DFT results

formula  space group  functional  result
orthorhombic O3PdSr2  Immm  r2SCAN+rVV10  unit cell volume 178.4 Å³; number of formula units Z 2; volume per atom 14.87 Å³
M'-YTaO4  P2/c  DFT (LDA)  cell volume (12 atoms) 141.1 Å³
rhombohedral aluminum(III) oxide  R-3  CHGNet 0.3.0 (machine-learned potential)  unit cell volume (hexagonal axes, Z = 6) 276.2 Å³
bcc gold  -  EAM (force field)  volume of the conventional unit cell (2 atoms) 34.51 Å³